Simulation summary

Formula & Symmetry & Method & Result \\
\hline
tetragonal Na$_{6}$Cr$_{2}$O$_{8}$BrCl & No. 99 & PET-OMat-S (machine-learned potential) & conventional cell volume 303.8 Å³; number of formula units Z 1; volume per atom 16.88 Å³ \\
orthorhombic Pb$_{2}$HgF$_{6}$ & No. 71 & r²SCAN & volume of the conventional unit cell (18 atoms) 291.6 Å³; volume per atom 16.20 Å³ \\
trigonal Cd$_{3}$HgSTe$_{3}$ & No. 156 & GGA-PBEsol & conventional cell volume 255.1 Å³; number of formula units Z 1 \\
rhombohedral RbCaRhH$_{6}$ & No. 160 & r²SCAN & volume of the unit cell (hexagonal axes) 398.0 Å³; number of formula units Z 3 \\